Simulation summary

1. Ti4FeS8 (F-43m, No. 216): DFT (PBEsol) volume of the unit cell 940.7 Å³, number of atoms in the cell 52
2. ordered Ta0.5Nb0.5Mo (P2/m, No. 10): SevenNet-l3i5 (machine-learned potential) volume of the unit cell 67.94 Å³, number of atoms in the cell 4, volume per atom 16.98 Å³